DFT results

compound & space group & functional & result \\
\hline
Cd3Hg3Se2Te4 & Cm & MACE-MPA-0 (machine-learned potential) & conventional cell volume 831.4 Å³; number of formula units Z 2 \\
AsPd$_5$ & C2/m, monoclinic & MACE-MPA-0 (machine-learned potential) & conventional cell volume (24 atoms) 372.3 Å³ \\
KUO3 & Pm-3m & r²SCAN & conventional cell volume (Z = 1) 79.70 Å³ \\
TiBe8Si7As4P12 & P1 & HSE06 & conventional cell volume (Z = 1) 554.9 Å³; volume per atom 17.34 Å³ \\